compound; symmetry; theory; specific heat cv at 298 K [kJ/(kg K)]
orthorhombic KSrPS4; Pnma; r2SCAN+rVV10; 0.539
orthorhombic Ca3SbP; Pnma; r2SCAN+rVV10; 0.429
orthorhombic CsBaPS4; Pnma; r2SCAN+rVV10; 0.361
monoclinic SrScO(AsO4); C2/c; r²SCAN; 0.524
Sr2GaAlSe5; Cmc21; r2SCAN+rVV10; 0.320
Bi2(SeO3)2(SeO4); C2/c; r²SCAN; 0.353
Ag2HgSiSe2S2; C2; r²SCAN; 0.276
CdI2-type TiCl2; P-3m1; r2SCAN+U+rVV10; 0.582
monoclinic Sn2SiS4; P2_1/c; r2SCAN+rVV10; 0.395
monoclinic SrMn2F6; C2/m; r2SCAN+U; 0.639
orthorhombic ordered CdSe0.75S0.25; Pmn2_1; r2SCAN+rVV10; 0.265
Rb2KCrF6; I4/m; r2SCAN+U; 0.584
monoclinic Sm2MoO6; -; r²SCAN; 0.351
Ho(SeO3)F; P21/c; r²SCAN; 0.378
rhombohedral ZnMnSn2O6; R3; r2SCAN+U; 0.429
orthorhombic Na3TlO2; Pnma; r²SCAN; 0.442
tetragonal LaIn(AsO4)2; I-4; r²SCAN; 0.417
tetragonal La2NTeF; I-4m2; r²SCAN; 0.255
paramontroseite VO2; Pnma; r2SCAN+U; 0.651
triclinic BaSbSe2F; P-1; r2SCAN+rVV10; 0.273
monoclinic Pr2Ta2O7Cl2; C2/m; r²SCAN; 0.317
rhombohedral CsLuS2; R-3m; r2SCAN+rVV10; 0.253
tetragonal ZnBeGe2N4; I-4; r²SCAN; 0.470
LiBO2; I-42d; r²SCAN; 1.07
trigonal BaCu2SnS4; P3_121; r²SCAN; 0.363
tetragonal MgZnGeO4; P4_122; r²SCAN; 0.559
PdTe2O5; C2/c; r2SCAN+rVV10; 0.356
tetragonal Ba5Ho8Zn4O21; I4/m; r²SCAN; 0.308
monoclinic Ba2SrY2Cu2PtO10; C2/m; r²SCAN; 0.362
monoclinic ordered SnSe0.5S1.5; Cm; r2SCAN+rVV10; 0.334
monoclinic Y4N2Se2S; C2/m; r²SCAN; 0.343
triclinic BaCdAs2O7; P-1; r²SCAN; 0.405